Computed values

V2CO (R3m) | DFT-LDA | unit-cell volume (hexagonal axes): 103.6 Å³ | number of formula units Z: 3
monoclinic NiScY2Zn2 (P2/m) | HISS | cell volume (6 atoms): 122.3 Å³
Cr5Cu (P2/m) | HSE12 | unit cell volume: 67.15 Å³ | number of formula units Z: 1 | volume per atom: 11.19 Å³
rhombohedral In7NP6 (R3m) | SevenNet-l3i5 (machine-learned potential) | volume of the unit cell (hexagonal axes): 1038 Å³ | number of formula units Z: 3 | volume per atom: 24.70 Å³